## TlCuHgI$_{4}$ in I$\bar{4}$
hybrid DFT (HSE06) results
unit cell volume (Z = 2): 578.1 Å³

## TiPt$_{3}$Si$_{3}$Ge in Pm
PET-OMAD-S (machine-learned potential) results
unit cell volume (Z = 1): 122.6 Å³

## Mg$_{3}$CdHg$_{2}$S$_{6}$ in C2/m
hybrid DFT (HSE06) results
cell volume: 585.7 Å³
number of atoms in the cell: 24

## ZnHfTeO6 in P42nm
r²SCANh results
unit-cell volume: 208.3 Å³
number of formula units Z: 2
volume per atom: 11.57 Å³

## Hf$_{4}$Zr$_{2}$C$_{5}$N in Cm
DFT (r2SCAN) results
unit cell volume (24 atoms): 300.1 Å³

## Co2CuAl4 in C2/m
HSEsol results
remark: doubtful
conventional cell volume (Z = 2): 190.2 Å³

## TaNbWRu in P4mm
optB88-vdW results
volume of the conventional unit cell (Z = 1): 66.13 Å³

## Zn$_{2}$SnGeP$_{4}$ in P1
DFT (PBEsol) results
cell volume: 503.5 Å³
number of formula units Z: 3